* W$_{3}$Ti (Immm): r2SCAN vibrational entropy at 50 K 8.4 J/(mol K), vibrational entropy at 100 K 36.0 J/(mol K), vibrational entropy at 200 K 87.6 J/(mol K), vibrational entropy at 298 K 123.6 J/(mol K), vibrational entropy at 600 K 190.8 J/(mol K), vibrational entropy at 1000 K 241.2 J/(mol K)
* CaCu3O4 (Pm-3n): r2SCAN vibrational entropy at 50 K 5.6 J/(mol K), vibrational entropy at 100 K 31.2 J/(mol K), vibrational entropy at 200 K 97.6 J/(mol K), vibrational entropy at 298 K 156.0 J/(mol K), vibrational entropy at 600 K 280.0 J/(mol K), vibrational entropy at 1000 K 378.4 J/(mol K)
* SrAlO(BO3) (Pccn): r2SCAN vibrational entropy at 50 K 9.1 J/(mol K), vibrational entropy at 100 K 32.9 J/(mol K), vibrational entropy at 200 K 80.5 J/(mol K), vibrational entropy at 298 K 121.1 J/(mol K), vibrational entropy at 600 K 213.5 J/(mol K), vibrational entropy at 1000 K 294.0 J/(mol K)
* IrCa$_{3}$O$_{6}$ (R-3): r2SCAN vibrational entropy at 50 K 10 J/(mol K), vibrational entropy at 100 K 41 J/(mol K), vibrational entropy at 200 K 121 J/(mol K), vibrational entropy at 298 K 192 J/(mol K), vibrational entropy at 600 K 344 J/(mol K), vibrational entropy at 1000 K 466 J/(mol K)
* Ag$_{3}$SbTe$_{3}$ (R-3): r²SCAN+rVV10 vibrational entropy at 50 K 82.6 J/(mol K), vibrational entropy at 100 K 174.3 J/(mol K), vibrational entropy at 200 K 286.3 J/(mol K), vibrational entropy at 298 K 354.2 J/(mol K), vibrational entropy at 600 K 475.3 J/(mol K), vibrational entropy at 1000 K 564.2 J/(mol K)
* CoPO$_{4}$ (C222$_{1}$): r²SCAN+U vibrational entropy at 50 K 14.4 J/(mol K), vibrational entropy at 100 K 37.8 J/(mol K), vibrational entropy at 200 K 79.2 J/(mol K), vibrational entropy at 298 K 114.6 J/(mol K), vibrational entropy at 600 K 195.0 J/(mol K), vibrational entropy at 1000 K 264.6 J/(mol K)
* AlN (P4$_{2}$/mnm): r2SCAN vibrational entropy at 50 K 0.2 J/(mol K), vibrational entropy at 100 K 2.2 J/(mol K), vibrational entropy at 200 K 10.6 J/(mol K), vibrational entropy at 298 K 20.4 J/(mol K), vibrational entropy at 600 K 46.4 J/(mol K), vibrational entropy at 1000 K 69.6 J/(mol K); vs observed: AlN (wurtzite, P63mc): standard entropy 20 J/(mol K) (298 K)
* BeS (R3m): r2SCAN vibrational entropy at 50 K 0.8 J/(mol K), vibrational entropy at 100 K 4.8 J/(mol K), vibrational entropy at 200 K 17.4 J/(mol K), vibrational entropy at 298 K 30.0 J/(mol K), vibrational entropy at 600 K 59.0 J/(mol K), vibrational entropy at 1000 K 83.0 J/(mol K); vs observed: BeS (F-43m): standard entropy 34 J/(mol K) (298 K)
* H$_{3}$PO$_{4}$ (P2$_{1}$/c): r²SCAN+rVV10 vibrational entropy at 50 K 11.2 J/(mol K), vibrational entropy at 100 K 32.0 J/(mol K), vibrational entropy at 200 K 69.6 J/(mol K), vibrational entropy at 298 K 101.6 J/(mol K), vibrational entropy at 600 K 184.0 J/(mol K), vibrational entropy at 1000 K 263.2 J/(mol K); vs observed: standard entropy 110 J/(mol K) (monoclinic)
* Mn2Ge3O8 (C2/m): r²SCAN+U vibrational entropy at 50 K 9 J/(mol K), vibrational entropy at 100 K 43 J/(mol K), vibrational entropy at 200 K 130 J/(mol K), vibrational entropy at 298 K 213 J/(mol K), vibrational entropy at 600 K 403 J/(mol K), vibrational entropy at 1000 K 559 J/(mol K)
* In$_{2}$MnSe$_{3}$S (P1): r²SCAN+rVV10 vibrational entropy at 50 K 43.4 J/(mol K), vibrational entropy at 100 K 105.7 J/(mol K), vibrational entropy at 200 K 200.9 J/(mol K), vibrational entropy at 298 K 264.6 J/(mol K), vibrational entropy at 600 K 382.9 J/(mol K), vibrational entropy at 1000 K 471.8 J/(mol K)
* Na3AgO2 (Ibam): r2SCAN vibrational entropy at 50 K 10.8 J/(mol K), vibrational entropy at 100 K 43.2 J/(mol K), vibrational entropy at 200 K 108.6 J/(mol K), vibrational entropy at 298 K 159.0 J/(mol K), vibrational entropy at 600 K 256.8 J/(mol K), vibrational entropy at 1000 K 331.8 J/(mol K)
* stannite-type SnZnCu$_{2}$Se$_{4}$: r2SCAN vibrational entropy at 50 K 44.8 J/(mol K), vibrational entropy at 100 K 119.2 J/(mol K), vibrational entropy at 200 K 232.0 J/(mol K), vibrational entropy at 298 K 306.4 J/(mol K), vibrational entropy at 600 K 442.4 J/(mol K), vibrational entropy at 1000 K 544.0 J/(mol K)
* Pb2CdBr6 (P-3): r²SCAN+rVV10 vibrational entropy at 50 K 100.8 J/(mol K), vibrational entropy at 100 K 216.0 J/(mol K), vibrational entropy at 200 K 359.1 J/(mol K), vibrational entropy at 298 K 446.4 J/(mol K), vibrational entropy at 600 K 602.1 J/(mol K), vibrational entropy at 1000 K 716.4 J/(mol K)
* SnTiO$_{4}$ (I4$_{1}$md): r2SCAN vibrational entropy at 50 K 5.4 J/(mol K), vibrational entropy at 100 K 22.2 J/(mol K), vibrational entropy at 200 K 65.4 J/(mol K), vibrational entropy at 298 K 105.0 J/(mol K), vibrational entropy at 600 K 193.8 J/(mol K), vibrational entropy at 1000 K 265.8 J/(mol K)
* Ta$_{3}$Bi$_{2}$S$_{6}$ (P6$_{3}$/mcm): r2SCAN vibrational entropy at 50 K 47 J/(mol K), vibrational entropy at 100 K 119 J/(mol K), vibrational entropy at 200 K 243 J/(mol K), vibrational entropy at 298 K 334 J/(mol K), vibrational entropy at 600 K 515 J/(mol K), vibrational entropy at 1000 K 652 J/(mol K)
* InAgTeS (Cc): r²SCAN+rVV10 vibrational entropy at 50 K 37.6 J/(mol K), vibrational entropy at 100 K 78.0 J/(mol K), vibrational entropy at 200 K 134.4 J/(mol K), vibrational entropy at 298 K 171.6 J/(mol K), vibrational entropy at 600 K 239.2 J/(mol K), vibrational entropy at 1000 K 290.0 J/(mol K)
* V3Rh (Pm-3n): r2SCAN vibrational entropy at 50 K 3.6 J/(mol K), vibrational entropy at 100 K 23.6 J/(mol K), vibrational entropy at 200 K 69.2 J/(mol K), vibrational entropy at 298 K 103.6 J/(mol K), vibrational entropy at 600 K 169.6 J/(mol K), vibrational entropy at 1000 K 220.0 J/(mol K)
* ZnPdScO4 (C2/c): r2SCAN vibrational entropy at 50 K 7.0 J/(mol K), vibrational entropy at 100 K 30.1 J/(mol K), vibrational entropy at 200 K 84.7 J/(mol K), vibrational entropy at 298 K 134.4 J/(mol K), vibrational entropy at 600 K 240.8 J/(mol K), vibrational entropy at 1000 K 326.2 J/(mol K)
* CaSb4Te7 (P-3m1): r²SCAN+rVV10 vibrational entropy at 50 K 106 J/(mol K), vibrational entropy at 100 K 254 J/(mol K), vibrational entropy at 200 K 443 J/(mol K), vibrational entropy at 298 K 559 J/(mol K), vibrational entropy at 600 K 766 J/(mol K), vibrational entropy at 1000 K 918 J/(mol K)
* Cs2Li2TiO4 (P-1): r2SCAN vibrational entropy at 50 K 35.1 J/(mol K), vibrational entropy at 100 K 84.6 J/(mol K), vibrational entropy at 200 K 168.3 J/(mol K), vibrational entropy at 298 K 234.0 J/(mol K), vibrational entropy at 600 K 371.7 J/(mol K), vibrational entropy at 1000 K 481.5 J/(mol K)
* RhPtCa$_{2}$O$_{6}$ (C2/m): r2SCAN vibrational entropy at 50 K 7 J/(mol K), vibrational entropy at 100 K 35 J/(mol K), vibrational entropy at 200 K 108 J/(mol K), vibrational entropy at 298 K 176 J/(mol K), vibrational entropy at 600 K 326 J/(mol K), vibrational entropy at 1000 K 447 J/(mol K)
* In$_{2}$Zn$_{5}$S$_{8}$ (I-4m2): r2SCAN vibrational entropy at 50 K 54 J/(mol K), vibrational entropy at 100 K 154 J/(mol K), vibrational entropy at 200 K 332 J/(mol K), vibrational entropy at 298 K 460 J/(mol K), vibrational entropy at 600 K 710 J/(mol K), vibrational entropy at 1000 K 897 J/(mol K)
* SnAl$_{2}$Sr$_{3}$O$_{9}$ (P-3m1): r2SCAN vibrational entropy at 50 K 18 J/(mol K), vibrational entropy at 100 K 80 J/(mol K), vibrational entropy at 200 K 213 J/(mol K), vibrational entropy at 298 K 324 J/(mol K), vibrational entropy at 600 K 556 J/(mol K), vibrational entropy at 1000 K 740 J/(mol K)
* K$_{3}$OI (Pm-3m): r²SCAN+rVV10 vibrational entropy at 50 K 36.0 J/(mol K), vibrational entropy at 100 K 88.5 J/(mol K), vibrational entropy at 200 K 161.0 J/(mol K), vibrational entropy at 298 K 208.0 J/(mol K), vibrational entropy at 600 K 293.0 J/(mol K), vibrational entropy at 1000 K 356.5 J/(mol K)
* VZnSiO$_{5}$ (P-1): r²SCAN+U vibrational entropy at 50 K 7.2 J/(mol K), vibrational entropy at 100 K 29.6 J/(mol K), vibrational entropy at 200 K 83.2 J/(mol K), vibrational entropy at 298 K 132.0 J/(mol K), vibrational entropy at 600 K 244.0 J/(mol K), vibrational entropy at 1000 K 338.4 J/(mol K)
* Zn$_{3}$CaO$_{4}$ (Cm): r2SCAN vibrational entropy at 50 K 15.2 J/(mol K), vibrational entropy at 100 K 50.4 J/(mol K), vibrational entropy at 200 K 121.6 J/(mol K), vibrational entropy at 298 K 180.0 J/(mol K), vibrational entropy at 600 K 304.0 J/(mol K), vibrational entropy at 1000 K 402.4 J/(mol K)
* MgFeRhO4 (P4122): r²SCAN+U vibrational entropy at 50 K 3.5 J/(mol K), vibrational entropy at 100 K 18.2 J/(mol K), vibrational entropy at 200 K 64.4 J/(mol K), vibrational entropy at 298 K 109.2 J/(mol K), vibrational entropy at 600 K 212.1 J/(mol K), vibrational entropy at 1000 K 296.8 J/(mol K)
* ScAu2Al (Fm-3m): r2SCAN vibrational entropy at 50 K 42.4 J/(mol K), vibrational entropy at 100 K 83.2 J/(mol K), vibrational entropy at 200 K 140.0 J/(mol K), vibrational entropy at 298 K 177.2 J/(mol K), vibrational entropy at 600 K 245.6 J/(mol K), vibrational entropy at 1000 K 296.0 J/(mol K)
* AuCsPSeS$_{2}$ (C2/m): r²SCAN+rVV10 vibrational entropy at 50 K 47.4 J/(mol K), vibrational entropy at 100 K 100.8 J/(mol K), vibrational entropy at 200 K 174.0 J/(mol K), vibrational entropy at 298 K 225.6 J/(mol K), vibrational entropy at 600 K 323.4 J/(mol K), vibrational entropy at 1000 K 398.4 J/(mol K)
* InYBa$_{2}$Se$_{5}$ (Cmc2$_{1}$): r²SCAN+rVV10 vibrational entropy at 50 K 57.6 J/(mol K), vibrational entropy at 100 K 153.9 J/(mol K), vibrational entropy at 200 K 288.9 J/(mol K), vibrational entropy at 298 K 373.5 J/(mol K), vibrational entropy at 600 K 528.3 J/(mol K), vibrational entropy at 1000 K 642.6 J/(mol K)
* Sr2CuO2F2 (I4/mmm): r2SCAN vibrational entropy at 50 K 9.8 J/(mol K), vibrational entropy at 100 K 43.4 J/(mol K), vibrational entropy at 200 K 116.9 J/(mol K), vibrational entropy at 298 K 175.0 J/(mol K), vibrational entropy at 600 K 288.4 J/(mol K), vibrational entropy at 1000 K 375.9 J/(mol K)